Calculated properties

At the r2SCAN with HSE06 band edges level, O vacancy in tetragonal LaVO4 (I41/amd) (in the growth that favours it most) (remark: further charges may be stable) shows a formation energy (charge +1, Fermi level at VBM) of -1.22 eV and a formation energy (charge 0, Fermi level at VBM) of 2.33 eV.
According to r2SCAN meta-GGA, Sr2Ca4P3At3 (C2/m) has a volume per atom of 32.7 Å³ per atom.
According to r2SCAN meta-GGA, Co3Ge2Si (P1) has a volume per atom of 11.5 Å³ per atom.
At the r2SCAN meta-GGA level, CuGaAl2 (P4/mmm) shows an ε2 at 3 eV excluding the intraband (Drude) term of 10 and an ε2 at 5 eV excluding the intraband (Drude) term of 3.3.